First-principles data

[r²SCAN] LaCoH₆ (R3̄m): volume of the conventional unit cell (hexagonal axes) = 202.4 Å³, number of formula units Z = 3
[OFR2] Sc₃PtAu₂ (P4/mmm): volume of the conventional unit cell = 111.0 Å³, number of atoms in the cell = 6
[SevenNet-0 (machine-learned potential)] Zr2HfMoC4 (P2/m): conventional cell volume (Z = 1) = 98.36 Å³, volume per atom = 12.30 Å³
[PET-OMat-S (machine-learned potential)] Ba2UNiO6 (Fm-3m): volume of the conventional unit cell = 600.2 Å³, number of atoms in the cell = 40
[HSE06] Cu₄P (I4/m): conventional cell volume = 121.3 Å³, number of formula units Z = 2
[r2SCAN+rVV10] CuIn₅Po₈ (P4̄2m): volume of the conventional unit cell (Z = 1) = 515.6 Å³
[HSE06] Ti₂As₂TeSe (Imm2): unit-cell volume = 224.5 Å³, number of formula units Z = 2
[PBE] Li₂FeH₅ (Cmcm): volume of the unit cell = 212.2 Å³, number of formula units Z = 4